| compound | symmetry | case | theory | remark | result |
|---|---|---|---|---|---|
| Pd5Pt2Cu | Immm, No. 71 | - | r2SCAN meta-GGA | - | shear modulus 61.1 GPa; E-modulus 167 GPa; Poisson coefficient 0.37; theoretical density 14 g/cc; modulus of hydrostatic compression 206 GPa; universal anisotropy 0.83 |
| V6Pd2CuAu | Amm2, No. 38 | -2% [001] uniaxial strain | r2SCAN meta-GGA | - | minimum optical phonon frequency ω_min at the Γ point (imaginary modes negative) 69.16 1/cm |
| InAsTe3 | P21/m, No. 11 | - | r2SCAN+rVV10 | - | 11 component of the elastic stiffness tensor in Voigt notation 66.3 GPa; 12 component of the elastic stiffness tensor in Voigt notation 27.9 GPa; 13 component of the elastic stiffness tensor in Voigt notation 16.4 GPa; 22 component of the elastic stiffness tensor in Voigt notation 77.4 GPa; 23 component of the elastic stiffness tensor in Voigt notation 19.0 GPa; 33 component of the elastic stiffness tensor in Voigt notation 36.3 GPa |
| PuGa | I4/mmm, No. 139 | - | r2SCAN meta-GGA | doubtful: it relaxed to a cell whose proportions differ from the given one's by over 8% | net magnetic moment μ 2.71 μ_B/atom |
| Ag6ZnAl | P-6m2, No. 187 | - | r2SCAN meta-GGA | - | plasma frequency 7.29 eV; root mean square (RMS) electron velocity on the Fermi surface 11.1 ×10⁵ m/s; product of resistivity and mean free path 11.0 ×10⁻¹⁶ Ω m²; lowest Drude plasma frequency 6.74 eV; maximum Drude plasma frequency 8.30 eV; figure of merit ρλ along the optimal transport axis 8.55 ×10⁻¹⁶ Ω m² |
| an amorphous solid of 20.0% Na2O, 80.0% SiO2 by moles | - | - | r2SCAN+rVV10 | a learned potential made the glass | mass per unit volume 2.32 g/cc |
| La2CeNiPt2Sn3 | Amm2, No. 38 | - | r2SCAN meta-GGA | - | occupation n_4f per Ce atom 1.2; occupied Ce 4f band centre relative to EF -0.43 eV; occupation n_3d per Ni atom 8.9; occupied Ni 3d band centre relative to EF -2.00 eV; occupation n_5d per Pt atom 8.9; occupied Pt 5d band centre relative to EF -3.59 eV |
| KLiPdF6 | P312, No. 149 | - | r2SCAN meta-GGA | without LO-TO splitting | highest-frequency Γ mode without LO–TO splitting 608 1/cm |